We ran r²SCAN+U on a (111) slab of nickel oxide (Ni₃O₄) (Cmmm) (Ni termination above O and, on the other side, O termination above O and 2 Ni) and found that its mean specific surface energy is 1.68 J m⁻², its unoccupied surface-state position below the conduction band edge is 0.60 eV and its isotropic part of the mean tensile surface stress is 1.7 N/m. We ran DFT (r2SCAN) on a (100) slab of titanium tantalum nitride (Ti₃TaN₄) (Pm3̄m) (Ti₂N₂ termination above TiTaN₂ and, on the other side, TiTaN₂ termination above Ti₂N₂) and found that its mean specific surface energy is 1.52 J m⁻² and its isotropic part of the mean tensile surface stress is 4.8 N/m. When the (0001) surface of VFe4AlSi2 (R-3m) (ending in half a plane of Fe over Al and, on the other side, ending in half a plane of Fe over Si) is calculated with DFT (r2SCAN), the mean specific surface energy is 3.11 J m⁻² and the isotropic part of the mean tensile surface stress is 2.1 N/m. When Cu₂CdGeSe₂S₂ (001) (C2) (a half layer of Cd termination above Se) is calculated with DFT (r2SCAN), the mean specific surface energy is 0.53 J m⁻² and the isotropic part of the mean tensile surface stress is 0.0 N/m. We ran DFT (r2SCAN) on intermetallic Gd₃Sn₇ (110) (Cmmm) (Sn termination above Gd, Sn and Sn and, on the other side, Sn termination above Gd, Sn, Sn, Gd, Sn and Sn) and found that its mean specific surface energy is 0.81 J m⁻² and its isotropic part of the mean tensile surface stress is 1.5 N/m. When the (100) surface of C15 ScAl2 (Fd-3m) (ending in Sc over 2 Al and, on the other side, ending in 2 Al over Sc) is calculated with DFT (r2SCAN), the mean specific surface energy is 1.64 J m⁻² and the isotropic part of the mean tensile surface stress is 1.7 N/m. When the (110) surface of LaNi4Si (Cmmm) (ending in Ni over NiSi and, on the other side, ending in LaNi over Ni) is calculated with DFT (r2SCAN), the mean specific surface energy is 1.65 J m⁻² and the isotropic part of the mean tensile surface stress is 2.2 N/m. When intermetallic YCuIn (0001) (P6̄2m) (Cu₂In₃ termination above Y₃Cu and, on the other side, Y₃Cu termination above Cu₂In₃) is calculated with DFT (r2SCAN), the mean specific surface energy is 1.34 J m⁻² and the isotropic part of the mean tensile surface stress is 1.2 N/m. When the (100) surface of YSc2InO (P4/mmm) (ending in YScO over ScIn and, on the other side, ending in ScIn over YScO) is calculated with DFT (r2SCAN), the mean specific surface energy is 1.21 J m⁻² and the isotropic part of the mean tensile surface stress is 2.2 N/m. When intermetallic MoAl₁₂ (211) (Im3̄) (2 Al termination above Al and, on the other side, Al termination above Al, Al and Al) is calculated with DFT (r2SCAN), the mean specific surface energy is 1.38 J m⁻² and the isotropic part of the mean tensile surface stress is 0.7 N/m. We ran DFT (r2SCAN) on Zr₄CN (101) (I4₁md) (N termination above Zr and Zr₂N and, on the other side, Zr termination above Zr₂C, Zr and C) and found that its mean specific surface energy is 2.05 J m⁻² and its isotropic part of the mean tensile surface stress is 1.0 N/m. We ran DFT (r2SCAN) on a (0001) slab of magnesium cobalt phosphide (MgCo₆P₄) (P6̄m2) (MgCo₃P termination above Co₃P₃ and, on the other side, Co₃P₃ termination above MgCo₃P) and found that its mean specific surface energy is 2.20 J m⁻² and its isotropic part of the mean tensile surface stress is 0.8 N/m. We ran DFT (r2SCAN) on GeSiO₄ (112) (I4̄) (O termination above 2 O and, on the other side, O termination above GeSi) and found that its mean specific surface energy is 1.43 J m⁻², its position of filled surface states above the valence band edge is 2.61 eV, its unoccupied surface-state position below the conduction band edge is 0.87 eV and its isotropic part of the mean tensile surface stress is -0.3 N/m. When a (110) slab of titanium tin oxide (Ti₃Sn₂O₁₀) (Cmm2) (5 O termination above Ti₄Sn and, on the other side, 5 O termination above Ti₂Sn₃) is calculated with DFT (r2SCAN), the mean specific surface energy is 1.10 J m⁻² and the isotropic part of the mean tensile surface stress is 0.6 N/m. When Hf₂ZrPtAu₂Al₃ (010) (Amm2) (a half layer of Al termination above Au and, on the other side, a half layer of Al termination above ZrPtAl) is calculated with DFT (r2SCAN), the mean specific surface energy is 2.08 J m⁻² and the isotropic part of the mean tensile surface stress is 1.8 N/m. We ran DFT (r2SCAN) on the (100) surface of La2MgCo (C2/m) (ending in half a plane of Mg over Mg and, on the other side, ending in half a plane of Mg over La) and found that its mean specific surface energy is 0.77 J m⁻² and its isotropic part of the mean tensile surface stress is 0.0 N/m. We ran DFT (r2SCAN) on intermetallic Ca₃Zn₂Al₄ (100) (C2/m) (Al termination above Al and, on the other side, Ca termination above Zn) and found that its mean specific surface energy is 0.90 J m⁻² and its isotropic part of the mean tensile surface stress is 0.3 N/m. When intermetallic LaNi₃ (0001) (R3̄m) (Ni termination above La and, on the other side, La termination above 3 Ni) is calculated with DFT (r2SCAN), the mean specific surface energy is 1.09 J m⁻² and the isotropic part of the mean tensile surface stress is 3.3 N/m. When the (001) surface of chalcopyrite CdSnAs2 (I-42d) (ending in CdSn over 2 As and, on the other side, ending in 2 As over CdSn) is calculated with r²SCAN+rVV10, the mean specific surface energy is 0.82 J m⁻² and the isotropic part of the mean tensile surface stress is 0.8 N/m. We ran DFT (r2SCAN) on intermetallic Ho₄NiGa₁₂ (100) (Im3̄m) (a half layer of Ga termination above Ho₄Ga₂ and, on the other side, a half layer of Ga termination above NiGa₈) and found that its mean specific surface energy is 1.25 J m⁻² and its isotropic part of the mean tensile surface stress is 1.3 N/m. When the (100) surface of Pd4Se (P-421c) (ending in Pd over Pd and Pd and, on the other side, ending in Se over Pd) is calculated with DFT (r2SCAN), the mean specific surface energy is 1.19 J m⁻² and the isotropic part of the mean tensile surface stress is 1.4 N/m. When a (110) slab of yttrium tantalum nitride (Y₄TaN₅) (I4) (Y termination above N and, on the other side, N termination above Y) is calculated with DFT (r2SCAN), the mean specific surface energy is 1.62 J m⁻² and the isotropic part of the mean tensile surface stress is 1.1 N/m. When Zr₅C₄O (101̄1) (R3̄m) (Zr termination above O and C and, on the other side, Zr termination above C) is calculated with DFT (r2SCAN), the mean specific surface energy is 2.89 J m⁻² and the isotropic part of the mean tensile surface stress is -0.5 N/m. We ran DFT (r2SCAN) on a (102) slab of barium magnesium osmium hydride (BaMg₂OsH₈) (P4₂/mmc) (a half layer of H termination above Ba and, on the other side, a half layer of H termination above Mg) and found that its mean specific surface energy is 0.74 J m⁻², its position of filled surface states above the valence band edge is 0.42 eV and its isotropic part of the mean tensile surface stress is 0.5 N/m.